First-principles data

crystal; space group; case; theory; remark; result
Al2RhPt; #139; -; PBEsol+DMFT; -; coefficient of the T-linear term in the electronic heat capacity 2.428 mJ/(mol K²)
AlSc17Cu18O36; #164; element: Al; r2SCAN, harmonic, at constant volume; -; isochoric heat capacity at 298 K from r2SCAN harmonic lattice dynamics 1397 J/(mol K)
RuRbO3; #166; -; PBEsol+DMFT; -; coefficient of the T-linear term in the electronic heat capacity 7.545 mJ/(mol K²)
RuSr2N2; #12; -; r2SCAN; -; "E above hull 77 meV atom⁻¹; cohesive energy (E_coh) 4.49 eV atom⁻¹; N(E_F) 0.16 per eV per atom; bare linear specific-heat coefficient γ_b 1.85 mJ/(mol K²); crystallographic density D_x 5.46 g cm⁻³"
Ni5Co; #38; -; PBEsol+DMFT; -; coefficient of the T-linear term in the electronic heat capacity 137.34 mJ/(mol K²)
glassy Te-Sb-Ge-Ga (14 at.% Sb, 12 at.% Ge and 8 at.% Ga, balance Te); -; -; r2SCAN+rVV10; a learned potential made the glass; "vibrational contribution to the entropy at 300 K 5.79 k_B per atom; E_ZPE 19.0 meV atom⁻¹"
Al4Zn3PdCa2; #115; -; r2SCAN; -; "E above hull 71 meV atom⁻¹; cohesive energy (E_coh) 3.11 eV atom⁻¹; N(E_F) 0.40 per eV per atom; bare linear specific-heat coefficient γ_b 9.3 mJ/(mol K²); crystallographic density D_x 4.27 g cm⁻³"
La5FeAg2; Pbam; (010) surface, 12.2 Å film; PBEsol+DMFT; -; coefficient of the T-linear term in the electronic heat capacity 23.792 mJ/(mol K²)
SnInMgSc; #47; -; r2SCAN; -; "E above hull 41 meV atom⁻¹; cohesive energy (E_coh) 3.27 eV atom⁻¹; N(E_F) 0.45 per eV per atom; bare linear specific-heat coefficient γ_b 4.20 mJ/(mol K²); crystallographic density D_x 5.67 g cm⁻³; formation energy per atom including spin-orbit coupling -0.419 eV atom⁻¹"
Sr5As4; #64; -; r2SCAN+rVV10; -; "phonon entropy at 50 K 50.4 J/(mol K); phonon entropy at 100 K 147.6 J/(mol K); phonon entropy at 200 K 283.5 J/(mol K); phonon entropy at 298 K 369.0 J/(mol K); phonon entropy at 600 K 523.8 J/(mol K); phonon entropy at 1000 K 638.1 J/(mol K)"
HfCoLa2O6; #14; -; r2SCAN+U; -; "Cv (T = 50 K) 40 J/(mol K); Cv (T = 100 K) 99 J/(mol K); Cv (T = 200 K) 173 J/(mol K); Cv (T = 298 K) 206 J/(mol K); Cv (T = 600 K) 237 J/(mol K); Cv (T = 1000 K) 245 J/(mol K)"
YRh3Cu2; P6/mmm; -; r2SCAN; -; "E above hull 81 meV atom⁻¹; cohesive energy (E_coh) 5.02 eV atom⁻¹; N(E_F) 0.86 per eV per atom; bare linear specific-heat coefficient γ_b 12.24 mJ/(mol K²); crystallographic density D_x 9.18 g cm⁻³"
ZnCu3Rb2F12; #166; -; r2SCAN; -; "E above hull 0.0 meV atom⁻¹; cohesive energy (E_coh) 3.63 eV atom⁻¹; N(E_F) 0.24 per eV per atom; bare linear specific-heat coefficient γ_b 10.4 mJ/(mol K²); crystallographic density D_x 4.17 g cm⁻³"
paolovite (SnPd2); -; -; r2SCAN; -; "Cv (T = 50 K) 33.0 J/(mol K); Cv (T = 100 K) 57.6 J/(mol K); Cv (T = 200 K) 69.6 J/(mol K); Cv (T = 298 K) 72.6 J/(mol K); Cv (T = 600 K) 74.1 J/(mol K); Cv (T = 1000 K) 74.7 J/(mol K)"
BaSb2B2O7; #155; -; harmonic phonons in HSE06 (as a correction to r2SCAN's); -; "upper edge divided by lower edge of the lowest-frequency gap in the HSE06 phonon spectrum (set to 1 without a gap) 1.26; zero-point vibrational energy calculated with HSE06 85.1 meV atom⁻¹; vibrational entropy at 298 K (HSE06) 235 J/(mol K); harmonic vibrational specific heat C_v at T = 298 K calculated with HSE06 198 J/(mol K)"
RhYSr2O6; #14; -; r2SCAN; -; "E above hull 0.0 meV atom⁻¹; cohesive energy (E_coh) 5.56 eV atom⁻¹; N(E_F) 0.36 per eV per atom; bare linear specific-heat coefficient γ_b 8.5 mJ/(mol K²); crystallographic density D_x 5.65 g cm⁻³"
Rh5NbZr2; #55; -; r2SCAN; -; "E above hull 0.0 meV atom⁻¹; cohesive energy (E_coh) 6.39 eV atom⁻¹; N(E_F) 0.43 per eV per atom; bare linear specific-heat coefficient γ_b 8.16 mJ/(mol K²); crystallographic density D_x 10.19 g cm⁻³"
ordered Ba1.5Sr1.5Au2; #38; -; r2SCAN; -; "E above hull 21 meV atom⁻¹; cohesive energy (E_coh) 3.18 eV atom⁻¹; N(E_F) 0.70 per eV per atom; bare linear specific-heat coefficient γ_b 8.30 mJ/(mol K²); crystallographic density D_x 6.94 g cm⁻³; formation energy per atom including spin-orbit coupling -0.656 eV atom⁻¹"
SrVMnP2; I-4m2; -; r2SCAN; -; "E above hull 32 meV atom⁻¹; cohesive energy (E_coh) 4.29 eV atom⁻¹; N(E_F) 0.30 per eV per atom; bare linear specific-heat coefficient γ_b 3.50 mJ/(mol K²); crystallographic density D_x 4.40 g cm⁻³"
NiFe3N4; #215; -; PBEsol+DMFT; -; coefficient of the T-linear term in the electronic heat capacity 15.512 mJ/(mol K²)
ordered Y3SbTe1.5S0.5; #12; -; r2SCAN+rVV10; -; "E above hull 34 meV atom⁻¹; cohesive energy (E_coh) 5.17 eV atom⁻¹; N(E_F) 0.30 per eV per atom; bare linear specific-heat coefficient γ_b 4.20 mJ/(mol K²); crystallographic density D_x 5.91 g cm⁻³; formation energy per atom including spin-orbit coupling -1.641 eV atom⁻¹"
Ni5TiSc4; #123; -; r2SCAN; -; "E above hull 21 meV atom⁻¹; cohesive energy (E_coh) 4.85 eV atom⁻¹; N(E_F) 0.78 per eV per atom; bare linear specific-heat coefficient γ_b 18.3 mJ/(mol K²); crystallographic density D_x 5.71 g cm⁻³"
Cu-doped Pd2Sn (Cu on 2/16 Pd sites); -; -; r2SCAN; -; "relative volume of formation -11.8 %; energy of formation ΔE_f -0.500 eV/atom; signed distance to the convex hull of competing phases (negative if stable) 0.030 eV/atom"
BaCo2P2O8; #148; -; r2SCAN+U; -; "Cv (T = 50 K) 38 J/(mol K); Cv (T = 100 K) 96 J/(mol K); Cv (T = 200 K) 177 J/(mol K); Cv (T = 298 K) 222 J/(mol K); Cv (T = 600 K) 286 J/(mol K); Cv (T = 1000 K) 308 J/(mol K)"
Zr2TiNi3PdAs4; Pm; -; r2SCAN; -; "E above hull 37 meV atom⁻¹; cohesive energy (E_coh) 4.97 eV atom⁻¹; N(E_F) 0.15 per eV per atom; bare linear specific-heat coefficient γ_b 3.7 mJ/(mol K²); crystallographic density D_x 7.62 g cm⁻³"
SnY6Ge2Te3; #12; -; r2SCAN+rVV10; -; "E above hull 12 meV atom⁻¹; cohesive energy (E_coh) 5.14 eV atom⁻¹; N(E_F) 0.13 per eV per atom; bare linear specific-heat coefficient γ_b 3.7 mJ/(mol K²); crystallographic density D_x 5.78 g cm⁻³; formation energy per atom including spin-orbit coupling -1.374 eV atom⁻¹"
Ti6CrO12; #2; -; r2SCAN+U; -; "phonon entropy at 50 K 10 J/(mol K); phonon entropy at 100 K 51 J/(mol K); phonon entropy at 200 K 175 J/(mol K); phonon entropy at 298 K 298 J/(mol K); phonon entropy at 600 K 576 J/(mol K); phonon entropy at 1000 K 806 J/(mol K)"
Co3Ti2Ge; #194; -; r2SCAN; -; "E above hull 123 meV atom⁻¹; cohesive energy (E_coh) 4.92 eV atom⁻¹; N(E_F) 0.90 per eV per atom; bare linear specific-heat coefficient γ_b 12.78 mJ/(mol K²); crystallographic density D_x 7.64 g cm⁻³"
WRuP2; #194; -; PBEsol+DMFT; -; coefficient of the T-linear term in the electronic heat capacity 5.628 mJ/(mol K²)
W3Co3Pt2; Pmm2; -; PBEsol+DMFT; -; coefficient of the T-linear term in the electronic heat capacity 66.048 mJ/(mol K²)
corundum-type V2O3; R-3c; -; PBEsol+DMFT; -; coefficient of the T-linear term in the electronic heat capacity 77.00 mJ/(mol K²)
stoichiometric PdGa; -; -; r2SCAN; -; "relative volume of formation -13.5 %; energy of formation ΔE_f -128.0 kJ/mol; signed distance to the convex hull of competing phases (negative if stable) -20 kJ/mol; tensile modulus 152 GPa; bulk modulus (K) 148 GPa; polycrystalline shear modulus 57 GPa"